HSE06+D3 gives AuGaS2 (Ibam) a cell volume of 330.7 Å³ and a number of atoms in the cell of 16.
r²SCAN+D4 gives beta-gallium monosulfide a unit cell volume (Z = 4) of 173.0 Å³.
r²SCAN+rVV10 predicts that Cu3Au-type MnPd3 has a unit cell volume (4 atoms) of 58.81 Å³.
revPBE+D3 predicts that full-Heusler Ni2HfSn (Fm-3m) has a cell volume (16 atoms) of 237.8 Å³.
DFT-r2SCAN predicts that MoCr47C48 (P-62m) has a unit cell volume of 790.1 Å³, a number of atoms in the cell of 96 and a volume per atom of 8.230 Å³.
DFT-r2SCAN gives EuCu2Sb2 (P4/nmm) a unit-cell volume (10 atoms) of 218.3 Å³ and a volume per atom of 21.83 Å³.
r²SCAN+rVV10 gives RbScP4O12 (C2/c) a unit cell volume of 879.1 Å³ and a number of formula units Z of 4.
DFT-HSE06 gives Ni2AuGa (Fm-3m) a unit cell volume (16 atoms) of 208.5 Å³.
DFT-r2SCAN gives ScTiN (Cmmm) a volume of the unit cell (Z = 4) of 166.2 Å³.
DFT-HSE06 predicts that Mn3Ir13 (Amm2) (remark: not the ground state; doubtful) has a volume of the conventional unit cell (32 atoms) of 451.5 Å³.
DFT-r2SCAN predicts that CuPt2O3 (Cccm) has a conventional cell volume of 291.4 Å³ and a number of formula units Z of 4.
r²SCAN+rVV10 predicts that ZnAl2Se4 (I-4) has a unit-cell volume of 332.5 Å³, a number of atoms in the cell of 14 and a volume per atom of 23.75 Å³.
r²SCAN+rVV10 predicts that Cs2SnP2 (Ibam) has a volume of the unit cell (20 atoms) of 733.0 Å³.
vdW-DF3-opt2 predicts that In2GaAlP4 (R3m) has a unit cell volume (hexagonal axes) of 556.2 Å³ and a number of formula units Z of 3.
DFT-r2SCAN gives Rb2Ba(O2)2 (I-42d) a unit cell volume of 601.2 Å³, a number of formula units Z of 4 and a volume per atom of 21.47 Å³.
DFT-r2SCAN gives PtPdCo2Ge4 (Pm) a conventional cell volume of 116.9 Å³ and a number of formula units Z of 1.
DFT-PBE predicts that yttrium orthoniobate (YNbO4) (P21/c) has a unit cell volume (Z = 2) of 160.6 Å³.
r²SCAN+SOC gives TaTiMo2P4 (Amm2) a unit cell volume (16 atoms) of 239.1 Å³.
PET-OMat-S (machine-learned potential) gives Ga7AlAs8 (P3m1) a unit cell volume of 380.4 Å³ and a number of atoms in the cell of 16.
DFT-r2SCAN gives Ca3Ni2GeSi3O15 (P-1) a unit-cell volume (Z = 2) of 513.6 Å³.
SevenNet-0+D3(BJ) (machine-learned potential) predicts that LaHfSbO6 (P312) has a cell volume V of 129.3 Å³, a number of atoms in the cell of 9 and a volume per atom of 14.37 Å³.
r²SCAN+rVV10 predicts that Sb2SeS2 (C2) has a volume of the unit cell (20 atoms) of 530.8 Å³.
LAK predicts that CsRbSr2As2 (P4mm) has a unit-cell volume of 247.0 Å³ and a number of formula units Z of 1.
DFT-r2SCAN gives La2Os4GaCu3C2 (I4mm) a conventional cell volume of 373.7 Å³ and a number of atoms in the cell of 24.